Simulation summary

With r2SCAN + spin-orbit coupling, we obtain for C14H8MnN8 [C2/c] a magnetocrystalline anisotropy energy per unit volume of 0.011 MJ/m³ and a magnetocrystalline anisotropy energy of 0.025 meV per magnetic atom.

Calculations on RbSnI2Br [P2_1/m] with r2SCAN+rVV10 yield an occupied I 5p band centre relative to the VBM of -1.73 eV, a number of electrons in occupied 4p states per Br atom of 5.5 and an occupied Br 4p band centre relative to the VBM of -2.05 eV.

With r2SCAN, we obtain for Rb2ScPu3O12 [C2] a formation energy per atom of -2.7 eV per atom.

With r2SCAN+SOC, we obtain for gallium-site aluminum (Al_Ga) in Au5AgGa [P4/mmm] (1 in 4) a density of states N(E) averaged over approximately EF ± 0.4 eV of 0.281 states/eV per atom.

With vdW-DF2, we obtain for iridium-site nickel (Ni_Ir) in Sr2IrGe [R3m] (14.3% Ni) a density of states N(E) averaged over approximately EF ± 0.4 eV of 0.765 states/eV per atom.

Calculations on ReFeP(001) [Pnma] (outermost layer Re, subsurface P) with r2SCAN yield a γ_surf of 2.9 J/m^2.

With r2SCAN, we obtain for LaSc2Ni9 [P63/mmc] an avg. Bader vol. (La) of 18.8 Å³, an avg. Bader vol. (Sc) of 10.7 Å³ and an avg. Bader vol. (Ni) of 13.7 Å³.

Calculations on YZr2Nb [P4/mmm] with r2SCAN yield a G of 27.6 GPa, a Young's modulus of elasticity of 73.8 GPa, a lateral contraction ratio ν of 0.34, a density of 6.28 g cm⁻³, a K of 75.8 GPa and a Ranganathan–Ostoja-Starzewski anisotropy index of 0.61.

Calculations on Mo2Ru3RhSi2 [I4mm] with r2SCAN (remark: doubtful: the cell and its end members may not have kept one structure) yield an E_mix (ref. MoRu2Si and MoRh2Si, both P4/mmm) of -18.74 meV atom⁻¹.

Calculations on Cs3InSb2 [Ibam] with HSE06 yield a calculated bandgap energy of 1.2 eV.

With r2SCAN, we obtain for Pb4Cd2Se3Te3 [Cm] a lowest optical-branch frequency at the BZ center (negative for an imaginary mode) of -26.49 cm⁻¹.

With HSE06, we obtain for Ru3IrO8 [Immm] a largest absolute integrated magnetization in any Ru atomic sphere of 1.07 Bohr magnetons and a largest absolute integrated magnetization in any Ir atomic sphere of 0.40 Bohr magnetons.

With PBEsol, we obtain for Hg3Te2I2 [I2_13] an electron effective mass m* of 0.27 m0.

With r2SCAN shifted to the HSE06 gap, we obtain for AmHf(BO3)2 [R-3c] a RI at 589 nm (polarization ⊥ c) of 2.03 and a RI at 589 nm (along c) of 2.05.

With r2SCAN+U, we obtain for Ba2CoRhO6 [I4/mmm] a Co quadrupolar coupling constant CQ (absolute value) of 101 MHz, a highest pure quadrupole resonance frequency of cobalt of 21.7 MHz, a Vzz(Rh) of -1.79 ×10²¹ V/m² and an EFG asymmetry (Rh) of 0.00.

With WC, we obtain for gallia (Ga2O3) [Pbcn] a calculated lowest direct bandgap of 2.695 eV. In the lab, Ga2O3 (β, monoclinic, C2/m) shows a smallest direct gap of 4.76 eV.

Calculations on the (010) surface of Li7Ge2 [Cmmm] (ending in Ge over Li) with r2SCAN yield an electron work function of 3.2 eV.

Calculations on In6P2AsSb3 [P3m1] with PBEsol yield a formation energy per atom of -0.1 eV per atom.

Calculations on C2/c VS4(11-1) on F-43m CdTe(111)B with r2SCAN+rVV10 yield an interfacial work of separation of 0.267 J/m^2, a minimum distance across the interface d_min of 2.66 Å and an interfacial dipole of -0.891 eV.

Calculations on holes in the valence band of MoAl5 [P6_322] with r2SCAN + spin-orbit coupling (remark: The undoped crystal's own electrons and holes change the coefficient by 10 μV/K or more up to 10²¹ per cm³ at 300 K, up to 10²¹ at 600 K and up to 10²¹ at 900 K, and the second set's often at heavier doping and lower temperature too. Those values, of which some even have their sign reversed, hang on the overlap, and on giving electrons and holes the same relaxation time. HSE06 gives these bands no gap) yield a Seebeck coefficient at 600 K and a carrier concentration of 1e+18 cm⁻³ of -1 μV K⁻¹, a Seebeck coefficient at 600 K and a carrier concentration of 1e+19 cm⁻³ of -1 μV K⁻¹, a Seebeck coefficient at 600 K and a carrier concentration of 1e+20 cm⁻³ of -1 μV K⁻¹ and a Seebeck coefficient at 600 K and a carrier concentration of 1e+21 cm⁻³ of -2 μV K⁻¹.

Calculations on WMoSe4 [P-3m1] with HSE06 yield an optical dielectric constant of 11.9, an optical index n of 3.45, a linear birefringence of 1.340, a below-gap reflectance of 0.304 and an electronic polarizability of 23.2 Å³ per formula unit.

Calculations on monoclinic double perovskite Sr2MnTeO6 with r2SCAN+U shifted to the HSE06 gap yield a calculated energy difference ΔE (absorption onset minus band gap) of 0.92 eV, a photon energy hν at the 10 per micron onset of direct absorption of 4.11 eV, an α_dir(589 nm) of 0.00 per μm and a limiting efficiency of a 0.5-micrometre-thick solar cell based on the direct absorption spectrum of 2.5 %.

With HSE06, we obtain for AlCrSbO6 [P4_2nm] a cell volume per atom of 10 Å3/atom.

Calculations on Fe8Zn [I4/mmm] with PBEsol yield a net magnetization of 1.9 μB per atom.